Calculated properties

crystal; space group; theory; nearest neighbours (Ta–Ta) [Å]; nearest neighbours (Ta–Sb) [Å]; nearest neighbours (Ta–Sn) [Å]
Ta6SnSb; Pm-3; DFT-r2SCAN; 2.63; 2.95; 2.96